Simulation summary

At the HSE06 with spin–orbit coupling level, electrons in ZnSnSbP in Cc shows a Seebeck coefficient at 600 K and a carrier concentration of 1e+18 cm⁻³ of -474 uV/K, a Seebeck coefficient at 600 K and a carrier concentration of 1e+19 cm⁻³ of -293 uV/K, a Seebeck coefficient at 600 K and a carrier concentration of 1e+20 cm⁻³ of -165 uV/K and a Seebeck coefficient at 600 K and a carrier concentration of 1e+21 cm⁻³ of -80 uV/K. At the r2SCAN+rVV10 level, BaRhAuBi$_{2}$ in P2$_{1}$/m shows a V/N of 26.3 Å^3/atom. According to r2SCAN+rVV10, RbKHgSe in F-43m has a density-of-states mass of conduction electrons of 2.2 m₀, an effective density of states in the conduction band at 300 K of 7.9e+19 per cm³, an energy difference between the first and second conduction bands of 0.52 eV, an effective mass of holes of 0.87 m₀, a valence band DOS mass of 2.8 m₀ and an effective density of states for holes at T = 300 K of 1.2e+20 per cm³. At the r2SCAN+rVV10 level, La$_{6}$Ge$_{2}$SbTe$_{3}$ in C2/m shows a V/N of 33.2 Å^3/atom. According to CHGNet 0.3.0 (machine-learned potential), Co$_{4}$Ni$_{5}$Pt in Amm2 (shear strain of +1.8% between the [100] and [001] directions) has an elastic strain energy of 0.868 meV/atom and a shear stress component of 1.392 GPa. At the r²SCAN level, the (10$\bar{1}$0) facet of rubidium nickel tribromide (RbNiBr$_{3}$) in P6$_{3}$/mmc (slab thickness = 6.3 Å) (remark: not the ground state) shows a largest atomic spin magnetic moment of 1.552 μB. According to r²SCAN, CuAg$_{14}$Ge in Amm2 has a V/N of 16.9 Å^3/atom. According to r²SCAN, La$_{4}$Ag$_{3}$Ga in P4/mmm has a ⟨V$_{Bader}$⟩(La) of 25.0 Å3, a ⟨V$_{Bader}$⟩(Ag) of 30.3 Å3 and a ⟨V$_{Bader}$⟩(Ga) of 29.4 Å3. According to vdW-DF-cx, ZnAlBO4 in I-4 (-1.6% biaxial strain in the (001) plane) has a computed lowest direct bandgap of 4.495 eV. According to HISS, a sheet of SnBiSbTe4 in P2/m (2 layers) has a computed bandgap energy of 0.91 eV. According to r2SCAN with HSE06 band edges, a $\mathrm{H_{i}}$ center in Y$_{3}$CuO$_{6}$ in P$\bar{1}$ (in equilibrium with the host's decomposition products) has a defect formation energy at the valence band maximum (q = +1) of -0.67 eV and a defect formation energy at the valence band maximum (q = 0) of 0.78 eV. According to r²SCAN, Ag$_{3}$Au$_{4}$Zn$_{4}$ in P$\bar{1}$ has a PDOS(E$_{F}$) of silver 4d orbitals per eV per atom of Ag of 0.034, a PDOS(E$_{F}$) of gold 5d orbitals per eV per atom of Au of 0.061 and a PDOS(E$_{F}$) of zinc 3d orbitals per eV per atom of Zn of 0.005. According to r²SCAN, Mo$_{5}$NiSi$_{2}$ in P$\bar{4}$m2 has a V/N of 14.1 Å^3/atom. At the HSE06 level, CaGa$_{2}$SiO$_{6}$ in Cc shows a computed lowest direct bandgap of 5.278 eV. At the r2SCAN+SOC level, Pd$_{2}$AgSn in P4/mmm shows a formation energy from the elements of -0.31 eV per atom. At the r²SCAN level, mercury monoxide (HgO) in P6$_{3}$mc shows a mass per unit volume of 10.52 g/cm³, a mean nearest-neighbour (NN) spacing of 2.225 Å, a unit cell dimension a of 3.837 Å, a c lattice constant of 5.365 Å and a mean distance between the mercury site and the 4 closest atoms of 2.287 Å. As measured, HgO (montroydite, orthorhombic, Pnma) has a density of 11.1 g/cm³ (277 K). According to HSE06 with spin–orbit coupling, electrons in Ca4Bi6O13 in Amm2 has a (S²σ/τ)_max at T = 300 K of 13 ×10¹⁰ W/(m K² s), a (S²σ/τ)_max at T = 600 K of 26 ×10¹⁰ W/(m K² s) and a (S²σ/τ)_max at T = 900 K of 37 ×10¹⁰ W/(m K² s). According to r²SCAN, Co$_{3}$Pd$_{2}$Ga$_{8}$ in Cmmm has a PDOS(E$_{F}$) of cobalt 3d orbitals per eV per atom of Co of 0.52, a PDOS(E$_{F}$) of palladium 4d orbitals per eV per atom of Pd of 0.13, a PDOS(E$_{F}$) of gallium 4s orbitals per eV per atom of Ga of 0.033 and a PDOS(E$_{F}$) of gallium 4p orbitals per eV per atom of Ga of 0.17. According to PBEsol, Mn4Al11 in P-1 has an incompressibility of 135 GPa. According to r²SCAN, CaPd$_{5}$Au$_{2}$ in I4/mmm has an electronic DOS at the Fermi energy of 0.53 per eV per atom. At the r²SCAN level, NaCaRh4Ge4 in P4/mmm shows a per-atom electron population of the occupied Rh(4d) states of 8.4, an occupied Rh 4d band center relative to the Fermi level of -2.87 eV, a per-atom electron population of the occupied Ge(4s) states of 1.5, an occupied Ge 4s band center relative to the Fermi level of -9.15 eV, a per-atom electron population of the occupied Ge(4p) states of 2.9 and an occupied Ge 4p band center relative to the Fermi level of -3.59 eV. According to r2SCAN+U, Fe$_{2}$O(SO$_{4}$)$_{2}$ in C2/m has a fractional change in magnetic moment per fractional change in volume of 0.05 and a hydrostatic bulk modulus of 37.6 GPa. According to r²SCAN, the (10-12) surface of BaZnMo2O8 in P-3m1 (ending in half a plane of O over half a plane of O and MoO2) has an outward relaxation of surface O atoms relative to the slab center of -0.34 Å. At the PET-OMat-S (machine-learned potential) level, NiPt3Cu8 in P-3m1 shows a lowest zone-center optical phonon frequency (negative if imaginary) of 81.18 cm-1. According to r²SCAN, a $\mathrm{v_{W}}^{×}$ center (site 1 of 2) in VW$_{3}$Cr$_{2}$B$_{4}$ in C2 (30-atom supercell, elemental reference states) has a formation enthalpy of 2.97 eV. According to r²SCAN, Zr$_{6}$MoTe$_{2}$ in P$\bar{6}$2m has a Fermi-level density of states g(E$_{F}$) in the presence of SOC of 0.86 per eV per atom. According to r²SCAN, Mg$_{2}$Ru$_{5}$GaP$_{2}$ in P4/mbm has a size of the Ga NMR quadrupolar coupling C$_{Q}$ of 19.3 MHz, a highest nuclear quadrupole resonance frequency of gallium of 9.64 MHz, an electric field gradient V$_{zz}$ at P of 1.72 ×10²¹ V/m² and a quadrupole asymmetry parameter for phosphorus of 0.39. According to r²SCAN, RhCuZnGa in Pmmm has a per-atom electron population of the occupied Rh(4d) states of 8.6, an occupied Rh 4d band center relative to the Fermi level of -2.86 eV, a per-atom electron population of the occupied Cu(3d) states of 9.7, an occupied Cu 3d band center relative to the Fermi level of -3.56 eV, a per-atom electron population of the occupied Zn(3d) states of 10 and an occupied Zn 3d band center relative to the Fermi level of -7.83 eV. At the HSE06 level, ordered Ge$_{0.25}$Si$_{0.75}$(001) surface in P$\bar{4}$m2 (top layer Ge, then Si, from the bulk band edges) shows an E$_{vac}$ − E$_{CBM}$ of 4.18 eV. At the r2SCAN with HSE06 band edges level, O on F's site in Zr(PO4)F in C2/c (remark: further charges may be stable) shows a PL band width W(300 K) for electron capture by the 0 state of 0.83 eV. According to r2SCAN+rVV10, CdH$_{2}$SCl$_{2}$ in Cmc2$_{1}$ has a splitting of the top two valence bands of 0.03 eV. According to r²SCAN, LaYO3 in C2 has an elastic stiffness C11 of 199 GPa, an elastic stiffness C12 of 100 GPa, an elastic stiffness C13 of 89.2 GPa, an elastic stiffness C22 of 184 GPa, an elastic stiffness C23 of 103 GPa and an elastic stiffness C33 of 202 GPa.